Simulation summary

Crystal & Symmetry & System & Functional & net magnetization [μB per atom] \\
\hline
orthorhombic Cu$_{3}$Pt$_{2}$Mn & Fddd & - & r2SCAN meta-GGA & 0.00 \\
tetragonal SnFe$_{6}$Si & P4/mmm & - & r2SCAN meta-GGA & 1.89 \\
FePt2Zn & P4/mmm & +2.4% biaxial strain in the (001) plane, other dimensions held & BLYP & 0.88 \\
orthorhombic Li(NH$_{3}$)BH$_{4}$ (lithium borohydride monoammoniate) & P2$_{1}$2$_{1}$2$_{1}$ & - & r2SCAN+rVV10 & 0.00 \\
orthorhombic Cr$_{2}$VB$_{4}$ & Immm & - & r2SCAN meta-GGA & 0.00 \\
orthorhombic SnIn$_{3}$O$_{6}$ & Ibca & - & r2SCAN meta-GGA & 0.00 \\
trigonal HfW$_{2}$O$_{8}$ (hafnium tungstate) & P$\bar{3}$1c & - & r2SCAN+rVV10 & 0.00 \\
Ag5F6 & C2/m & - & r2SCAN meta-GGA & 0.00 \\
Cs2HgMnCl6 & I4/mmm & - & HSE06 hybrid DFT & 0.00 \\
tetragonal TiGaO$_{3}$F & P4$_{2}$/m & - & r2SCAN meta-GGA & 0.00 \\
1T-vanadium diselenide & - & +1.6% biaxial strain in the (0001) plane, other dimensions held & r2SCAN+D3(BJ) & 0.36 \\
triclinic Sn$_{2}$PuTlBr$_{8}$ & P$\bar{1}$ & - & r2SCAN+U & 0.42 \\